Calculated properties

Crystal; Symmetry; Case; Functional; Result
AlTi₂TaB; P4/mmm; -; MS-B86bl; formation energy -0.29 eV per atom
delafossite CuInO2; R-3m; Au substituting for In, 1 in 7; DFT-r2SCAN; "lattice constant a 3.320 Å; lattice constant c 17.37 Å; mean distance from the doped site to its 6 nearest neighbours 2.261 Å; change in volume per atom 0.448 %"
Cr₄InNiS₈; F-43m; -; DFT-r2SCAN; bulk modulus 89 GPa
SnRbPO₄; P2₁/m; -; DFT-HSE06; calculated band gap 4.47 eV